Computed values

Calculations on Cs2Sb2Sn in Ibam, no. 72 with hybrid DFT (HSE06) yield an a-axis length of 8.161 Å, a unit cell dimension b of 15.64 Å, a c of 7.535 Å, a calculated density of 4.338 g/cc, a mean nearest-neighbour distance of 3.286 Å and a mean bond length at the Sn site for 4-fold coordination of 2.843 Å.
With DFT (r2SCAN), we obtain for CoPt3Sc4 in I4/mmm, no. 139 an electronic DOS at the Fermi energy of 0.50 per eV per atom.
With DFT (r2SCAN), we obtain for the (010) surface of thulium pentaphosphide (TmP5) in P2_1/m, no. 11 (top layer TmP, then P, from the bulk band edges) (remark: 4f levels left out) a valence band maximum below the vacuum level of 4.51 eV.
Calculations on AsHf2Nb in P4/mmm, no. 123 with DFT (PBEsol) yield a lowest zone-center optical phonon frequency (negative if imaginary) of 83.58 cm^-1.
With SCAN, we obtain for B2 rhodium aluminide in Pm-3m, no. 221 a mean atomic volume of 12.9 Å³/atom.
With r2SCAN+SOC, we obtain for ordered NiSn1.25Ge0.75 in P-43m, no. 215 (+1.6% uniaxial strain along [001]) a strain-induced change in total energy of 1.837 meV atom⁻¹ and a uniaxial stress σ (positive in tension) of 2.052 GPa.
Calculations on AgPtSr2 in P2_1/m, no. 11 with DFT (r2SCAN) yield an elastic tensor component C11 of 65.9 GPa, an elastic tensor component C12 of 35.1 GPa, an elastic tensor component C13 of 25.6 GPa, an elastic tensor component C22 of 71.0 GPa, an elastic tensor component C23 of 35.4 GPa and an elastic tensor component C33 of 61.3 GPa.
With r2SCAN shifted to the HSE06 gap, we obtain for Ca3SiN3H in C2/c an absorption threshold for vertical transitions at α = 1 μm⁻¹ of 3.72 eV, a calculated absorption onset energy minus bandgap of 0.19 eV, an absorption threshold for vertical transitions at α = 10 μm⁻¹ of 4.02 eV, an optical absorption coefficient for vertical transitions at a wavelength of 589 nm of 0.00 per μm and a limiting efficiency of a 0.5-micrometre-thick solar cell based on the direct absorption spectrum of 0.5 %.
Calculations on Mn substituting for Ti in Tl2InTiCl6 in R-3 (1 in 4) with PBEsol+SOC yield a net magnetic moment of the simulation cell (spin only) of 6.997 μB, a largest on-site spin moment of 4.383 μB and a largest orbital moment magnitude on any atom of 0.034 μB.
With r2SCAN+rVV10, we obtain for Pm-3m BaZrO3 (110) with a Fm-3m PbS (110) overlayer, coincidence cell 2 a work of separation per unit area of 1.11 J m-2, a smallest cross-interface atomic separation of 2.24 Å and an interface dipole of -0.184 eV.
Calculations on Cl6GeMnTl2 in R-3, no. 148 with hybrid DFT (HSE06) yield a calculated energy band gap of 3.59 eV.
With DFT (r2SCAN), we obtain for GaIn2Mg9 in P4/mmm, no. 123 a spectral width of the indefinite-permittivity range of 0.00 eV and a ⟨ε2^inter⟩ (800–2500 nm) of 42.
With DFT (r2SCAN), we obtain for NiAu2AgIn2 in R3m a formation enthalpy of 0.00 eV atom⁻¹.
Calculations on CoGeLa2O6 in P2_1/c, no. 14 with r2SCAN+U yield a 4s orbital population per Ge atom (occupied states) of 0.6, a band center ε_4s − E_VBM of occupied Ge states of -8.02 eV, a 4p orbital population per Ge atom (occupied states) of 0.9, a band center ε_4p − E_VBM of occupied Ge states of -5.10 eV, a 2p orbital population per O atom (occupied states) of 4.9 and a band center ε_2p − E_VBM of occupied O states of -2.79 eV.
Calculations on AlIn4P4Sb in Imm2, no. 44 (+3% biaxial strain in the (001) plane) with DFT (r2SCAN) yield an energy at which optical absorption first reaches 10 per micrometre of 2.081 eV, a reflectance at 589 nm of 34.33 %, a refractive index at 589 nm of 3.761, a refractive index at 193 nm of 1.215 and an imaginary part of the refractive index at 193 nm of 2.439.
With DFT (r2SCAN), we obtain for CaCu4Zn4 in I4/m, no. 87 a CIELAB lightness L* of 89, a CIE 1976 a* coordinate of -1, a b* of 15 and a C* value in CIELAB color space of 15.
Calculations on WNi2RhPt2 in Pmc21 with DFT (r2SCAN) yield an electronic DOS at the Fermi energy of 0.83 per eV per atom.
Calculations on O4TaZr in P2_1/c, no. 14 with DFT (r2SCAN) yield a ρλ figure of merit along the worst transport axis of 20.9 ×10⁻¹⁶ Ω m² and a spin polarization of the current of 32 %.
Calculations on Ga4MgPd3Sr2 in P-4m2, no. 115 with DFT (r2SCAN) yield a σ_abs/V for a small spherical nanoparticle in water at λ = 400–700 nm of 35 μm²/μm³ and a σ_abs/V for a small spherical nanoparticle in water at λ = 700–1350 nm of 4.0 μm²/μm³.
With DFT-LDA, we obtain for Sc4B2SbTe in P-6m2 a density of states within about 0.2 eV of the Fermi energy of 0.789 states/eV per atom.
Calculations on I4/mmm WSi2(001) on I4/mcm Mo5Si3(100) with r2SCAN+rVV10 yield a work of separation per unit area of 4.34 J m-2, a smallest cross-interface atomic separation of 2.30 Å and a contact potential of 0.24 eV.
Calculations on MgZrCd in P4/nmm with DFT (PBEsol) yield an in-plane ρλ product of 11.86 10⁻¹⁶ Ω m², a (ρλ)_c of 25.78 10⁻¹⁶ Ω m², a Poisson's ratio νH in the Hill approximation of 0.274, a longitudinal wave speed cL in a polycrystal of 4.389 km s⁻¹, a vt (polycrystal) of 2.450 km s⁻¹ and a θD from elastic constants of 293.8 K.
Calculations on Ba2BiSn2 in Cmmm, no. 65 with r2SCAN+rVV10 yield an average Ba Bader charge of 1.23 e, an average Sn Bader charge of -0.72 e and an average Bi Bader charge of -1.01 e.
Calculations on a complex of a missing tellurium atom and a gallium substitutional on cadmium in zinc-blende cadmium telluride in F-43m, no. 216 with DFT (r2SCAN) yield a transition level (3+/1+) above Ev of 0.19 eV and a transition level (1+/1-) above Ev of 1.05 eV.
Calculations on Li2CeF6 in P-31m with DFT (r2SCAN) yield an E_hull of 3 meV atom⁻¹, an energy of cohesion of 5.01 eV atom⁻¹ and a calculated density of 4.15 g/cc.
Calculations on Cu4Ga3InSr2 in P-4m2, no. 115 with DFT (r2SCAN) yield an imaginary part of the interband dielectric function at 0.5 eV of 78, an imaginary part of the interband dielectric function at 0.75 eV of 37, an imaginary part of the interband dielectric function at 1 eV of 32, an imaginary part of the interband dielectric function at 1.25 eV of 27, an imaginary part of the interband dielectric function at 1.5 eV of 24 and an imaginary part of the interband dielectric function at 2 eV of 14.
Calculations on CrK3Pu3S8 in R-3m, no. 166 with r2SCAN+rVV10 yield a mean atomic volume of 26.6 Å³/atom.
Calculations on the (11-1) surface of AgAlSTe in Cc, no. 9 (top layer S, then Al, from the bulk band edges) with hybrid DFT (HSE06) yield a valence band maximum below the vacuum level of 6.08 eV.
With r2SCAN+rVV10, we obtain for I4_1/amd BaCu2O2 (001) with a P6_3/mmc MnAs (10-10) overlayer a smallest cross-interface atomic separation of 1.88 Å and an interface dipole of 1.91 eV.
Calculations on ordered TaW2.5Mo0.5 in Pbam, no. 55 with DFT (r2SCAN) yield a real dielectric function ε1(633 nm) of -2.9 and an ε2 at 633 nm of 23.
With r2SCAN with HSE06 band edges, we obtain for zinc on the mercury site in HgMg2S4Zn in I-42m, no. 121 (in the growth that favours it most) an energy of formation for net charge +2 with the electron chemical potential at the VBM of 0.62 eV and an energy of formation for net charge 0 with the electron chemical potential at the VBM of 0.09 eV.
With BEEF-vdW, we obtain for Mg3Hf3Cu3ZnIn2 in Imm2 a calculated energy band gap of 0.00 eV.